First-principles data

We ran r2SCAN-L on tetragonal NbPd2Zr3 [P4/mmm] and found that its unit-cell volume is 115.7 Å³ and its number of atoms in the cell is 6.
When monoclinic Ge2Mn5 [C2/c] is calculated with PET-OMat-S (machine-learned potential), the unit-cell volume (Z = 4) is 355.4 Å³.
We ran GGA-PBE on tetragonal CaMnO2 [I41/amd] and found that its unit-cell volume is 397.8 Å³ and its number of atoms in the cell is 32.
When Bi2OSe2 [Cmc21] is calculated with r2SCAN+rVV10, the unit-cell volume is 489.6 Å³, the number of formula units Z is 4 and the volume per atom is 24.48 Å³.
We ran PET-MAD-S 1.6 (machine-learned potential) on trigonal ordered In0.5Ga0.5Sb [P3m1] and found that its unit-cell volume is 127.9 Å³ and its number of atoms in the cell is 4.
When cubic PRu2 [Fm-3m] is calculated with optB86b-vdW, the unit-cell volume (Z = 4) is 169.0 Å³.
We ran AM05 on orthorhombic LuPd [Cmcm] and found that its unit-cell volume is 163.2 Å³ and its number of atoms in the cell is 8.
We ran MS-B86bl on rhombohedral BeCl6GeK2 [R3] and found that its unit-cell volume (hexagonal axes, 30 atoms) is 1110 Å³.